Simulation summary

We ran r2SCAN on Ti2WO6(10-10) surface (space group P-31m) (17.2 Å film) and found that its density of states within about 0.2 eV of the Fermi level is 0.342 states/eV per atom, its spin polarisation near the Fermi level is 90.29 % and its largest spin moment on one atom is 0.678 μB. When ZnAu2CaSr (space group Imm2) is calculated with LDA, the density of states within about 0.2 eV of the Fermi level is 0.443 states/eV per atom. When YScCu (space group P4/nmm) is calculated with GAM, the density of states within about 0.2 eV of the Fermi level is 1.215 states/eV per atom. We ran PBEsol on RhIrCr2Zr4 (space group P4/mmm) and found that its density of states within about 0.2 eV of the Fermi level is 0.769 states/eV per atom, its spin polarisation near the Fermi level is -45.30 % and its largest spin moment on one atom is 1.067 μB. When Sn3CuBa (space group I4mm) is calculated with r²SCAN+rVV10, the density of states within about 0.2 eV of the Fermi level is 0.237 states/eV per atom. We ran PBEsol on ZrRu2TaN4 (space group P2/m) and found that its density of states within about 0.2 eV of the Fermi level is 0.377 states/eV per atom, its shear modulus (Hill average) is 154.3 GPa, its Young's modulus (Hill average) is 399.7 GPa, its Poisson's ratio (Hill average) is 0.295, its longitudinal speed of sound in a polycrystal is 6.995 km/s and its transverse speed of sound in a polycrystal is 3.769 km/s. When ordered PtS1.5Te0.5 (space group P3m1) is calculated with rev-vdW-DF2, the density of states within about 0.2 eV of the Fermi level is 0.229 states/eV per atom. When MoSi2 (space group Cmcm) is calculated with PBEsol, the density of states within about 0.2 eV of the Fermi level is 0.388 states/eV per atom.